{"formula": "Nb5Ge", "sg": "Cmmm", "xc": "LDA", "shear modulus [GPa]": 39, "Young's modulus [GPa]": 109}
{"formula": "Be2SnSiAs4", "sg": "I-4", "xc": "r²SCAN+rVV10", "shear modulus [GPa]": 54, "Young's modulus [GPa]": 130}
{"formula": "PdScTe", "sg": "F-43m", "xc": "r2SCAN", "shear modulus [GPa]": 12, "Young's modulus [GPa]": 36}
{"formula": "Co2ZnB2", "sg": "Pmmn", "xc": "r2SCAN", "shear modulus [GPa]": 106, "Young's modulus [GPa]": 273}